DFT results

crystal, symmetry, functional, result
monoclinic Sr3Cu2Sn4, "C2/m, monoclinic", DFT-r2SCAN, E_above_hull 21 meV atom⁻¹; atomization energy per atom 3.45 eV atom⁻¹; electronic density of states at the Fermi level N(EF) 0.46 per eV per atom; bare Sommerfeld coefficient 9.81 mJ/(mol K²); theoretical density 5.53 g/cm3; formation energy with SOC -0.542 eV atom⁻¹
tetragonal In3Sn4, "I4/mmm, tetragonal", DFT-r2SCAN, E_above_hull 135 meV atom⁻¹; atomization energy per atom 2.76 eV atom⁻¹; electronic density of states at the Fermi level N(EF) 0.48 per eV per atom; bare Sommerfeld coefficient 7.84 mJ/(mol K²); theoretical density 7.19 g/cm3; formation energy with SOC 0.139 eV atom⁻¹
tetragonal Ta3Ir4Zn, "P4/mmm, tetragonal", DFT-r2SCAN, E_above_hull 66 meV atom⁻¹; atomization energy per atom 7.31 eV atom⁻¹; electronic density of states at the Fermi level N(EF) 0.73 per eV per atom; bare Sommerfeld coefficient 13.68 mJ/(mol K²); theoretical density 18.65 g/cm3; formation energy with SOC -0.580 eV atom⁻¹
RhIrGe2, P21/m, DFT-r2SCAN, E_above_hull 0.0 meV atom⁻¹; atomization energy per atom 5.53 eV atom⁻¹; electronic density of states at the Fermi level N(EF) 0.48 per eV per atom; bare Sommerfeld coefficient 4.52 mJ/(mol K²); theoretical density 11.87 g/cm3; formation energy with SOC -0.441 eV atom⁻¹
Rh6Al5Si, Immm, DFT-r2SCAN, E_above_hull 45 meV atom⁻¹; atomization energy per atom 5.67 eV atom⁻¹; electronic density of states at the Fermi level N(EF) 0.33 per eV per atom; bare Sommerfeld coefficient 9.4 mJ/(mol K²); theoretical density 8.23 g/cm3
monoclinic La3ZnGa3, "C2/m, monoclinic", DFT-r2SCAN, E_above_hull 15 meV atom⁻¹; atomization energy per atom 3.76 eV atom⁻¹; electronic density of states at the Fermi level N(EF) 0.57 per eV per atom; bare Sommerfeld coefficient 9.38 mJ/(mol K²); theoretical density 6.40 g/cm3
tetragonal Ti3RuIr2, "P4/mmm, tetragonal", DFT-r2SCAN, E_above_hull 49 meV atom⁻¹; atomization energy per atom 6.64 eV atom⁻¹; electronic density of states at the Fermi level N(EF) 0.66 per eV per atom; bare Sommerfeld coefficient 9.36 mJ/(mol K²); theoretical density 11.81 g/cm3; formation energy with SOC -0.867 eV atom⁻¹
monoclinic CrGeTe6, "C2/m, monoclinic", r2SCAN+rVV10, E_above_hull 128 meV atom⁻¹; atomization energy per atom 2.91 eV atom⁻¹; electronic density of states at the Fermi level N(EF) 0.32 per eV per atom; bare Sommerfeld coefficient 6.08 mJ/(mol K²); theoretical density 6.23 g/cm3; formation energy with SOC -0.060 eV atom⁻¹